Task: estimate the DFT (r2SCAN) result for MgIr2Al [No. 123].
Answer: mean Bader charge (Mg) 1.63 e, mean Bader charge (Ir) -1.91 e and mean Bader charge (Al) 2.19 e

Task: estimate the r2SCAN+rVV10 result for ordered KBr0.75Cl0.25 [No. 65].
Answer: mean Bader charge (K) 0.84 e, mean Bader charge (Br) -0.83 e and mean Bader charge (Cl) -0.86 e

Task: estimate the r2SCAN+U result for Na2Ca3PuO6 [No. 12].
Answer: mean Bader charge (Na) 0.86 e, mean Bader charge (Ca) 1.53 e, mean Bader charge (Pu) 2.33 e and mean Bader charge (O) -1.44 e

Q: What does DFT (r2SCAN) give for Ba4Ag2O [No. 139]?
A: The mean Bader charge (Ba) is 1.15 e, the mean Bader charge (Ag) is -1.55 e and the mean Bader charge (O) is -1.50 e.

Task: estimate the DFT (r2SCAN) result for GaOsO4 [No. 109].
Answer: mean Bader charge (Ga) 2.05 e, mean Bader charge (Os) 2.41 e and mean Bader charge (O) -1.12 e

Q: What does DFT (r2SCAN) give for scheelite-type CsTcO4 [I41/a]?
A: The mean Bader charge (Cs) is 0.93 e, the mean Bader charge (Tc) is 2.59 e and the mean Bader charge (O) is -0.88 e.

Q: What does DFT (r2SCAN) give for VFe2AlB4 [No. 47]?
A: The mean Bader charge (V) is 1.33 e, the mean Bader charge (Fe) is -0.08 e, the mean Bader charge (Al) is 1.87 e and the mean Bader charge (B) is -0.76 e.

Task: estimate the DFT (r2SCAN) result for ordered SrRh2In0.5Ga1.5 [No. 115].
Answer: mean Bader charge (Sr) 1.40 e, mean Bader charge (Rh) -0.95 e, mean Bader charge (In) 0.37 e and mean Bader charge (Ga) 0.21 e

Q: What does DFT (r2SCAN) give for ZrCo2SiC [No. 63]?
A: The mean Bader charge (Zr) is 1.86 e, the mean Bader charge (Co) is -0.25 e, the mean Bader charge (Si) is 0.11 e and the mean Bader charge (C) is -1.47 e.

Q: What does r2SCAN+rVV10 give for Fr3Ca2I7 [No. 139]?
A: The mean Bader charge (Fr) is 0.85 e, the mean Bader charge (Ca) is 1.51 e and the mean Bader charge (I) is -0.80 e.

Q: What does r2SCAN+rVV10 give for C10H10CuN6O6 [No. 2]?
A: The mean Bader charge (Cu) is 1.17 e, the mean Bader charge (C) is 0.45 e, the mean Bader charge (O) is -0.55 e, the mean Bader charge (N) is -0.57 e and the mean Bader charge (H) is 0.10 e.

Q: What does DFT (r2SCAN) give for PdAu7 [Fm-3m]?
A: The mean Bader charge (Pd) is 0.07 e and the mean Bader charge (Au) is -0.01 e.

Task: estimate the DFT (r2SCAN) result for Hf3TaGa2 [No. 42].
Answer: mean Bader charge (Hf) 1.04 e, mean Bader charge (Ta) -0.25 e and mean Bader charge (Ga) -1.43 e

Task: estimate the DFT (r2SCAN) result for Mg4RhAu2 [No. 166].
Answer: mean Bader charge (Mg) 1.57 e, mean Bader charge (Rh) -1.55 e and mean Bader charge (Au) -2.36 e

Task: estimate the DFT (r2SCAN) result for FeRh2Ir [No. 139].
Answer: mean Bader charge (Fe) 0.79 e, mean Bader charge (Rh) -0.18 e and mean Bader charge (Ir) -0.42 e

Q: What does r2SCAN+rVV10 give for Tl3VSe4 [No. 217]?
A: The mean Bader charge (Tl) is 0.56 e, the mean Bader charge (V) is 1.42 e and the mean Bader charge (Se) is -0.78 e.